Calculated properties

At the r²SCAN level, Zn2Ga6Al (No. 146) shows a mean Bader basin volume (Zn) of 16.2 Å³, a mean Bader basin volume (Ga) of 19.2 Å³ and a mean Bader basin volume (Al) of 12.7 Å³.
According to r²SCAN, a defect pair of a La-on-Hf substitution and a Sc-on-Hf substitution in m-HfO2 (remark: the host may rearrange around La_Hf–Sc_Hf(0)) has a transition level above valence band (0/-2) of 0.55 eV.
According to HSE, Ag3CoF6 (No. 71) has a calculated least direct gap of 3.14 eV and a calculated band gap with spin-orbit coupling of 2.55 eV.
According to r²SCAN, Ca2Au3InGa4 (No. 115) has an elastic constant (C11) of 105 GPa, an elastic constant (C12) of 52.2 GPa, an elastic constant (C13) of 71.3 GPa, an elastic constant (C33) of 117 GPa, an elastic constant (C44) of 26.9 GPa and an elastic constant (C66) of 24.6 GPa.